Calculated properties

Compound	Symmetry	Case	Theory	Remark	min. optical phonon freq. at Γ (imag. as negative) [cm⁻¹]
TlVF6	R-3m	-	LDA	-	-59.90
Ni8Sn	I4/mmm	+3% biaxial strain in the (001) plane, other dimensions held	PBEsol	-	120.6
HgGa4Sb4Te	R3m	+1% uniaxial strain along [11-20]	r2SCAN	doubtful: differences from other cells or methods may come from unequal k-meshes, smearings or other settings	20.88
CdGa4Bi4Se	R3m	-	r2SCAN	-	22.66